According to r2SCAN+rVV10, orthorhombic ordered SnTe0.75Se0.25 (Cmmm, #65) has a −ε′/ε″ (633 nm) of 0.27, a solar absorptance of an opaque sample of 32 %, a luminous transmittance of a 10 nm thick film of 10 %, a spectral width of the hyperbolic regime of 0.00 eV and an avg. Im ε_inter for λ from 800 to 2500 nm of 40.